Simulation summary

[r2SCAN] Y6AsSe5 (C2/m): average volume of yttrium atoms by Bader partitioning = 16.1 Å^3, average volume of arsenic atoms by Bader partitioning = 32.8 Å^3, average volume of selenium atoms by Bader partitioning = 32.0 Å^3
[r2SCAN] HfPtCuGa (F-43m): average volume of hafnium atoms by Bader partitioning = 12.7 Å^3, average volume of platinum atoms by Bader partitioning = 22.2 Å^3, average volume of copper atoms by Bader partitioning = 13.6 Å^3, average volume of gallium atoms by Bader partitioning = 13.8 Å^3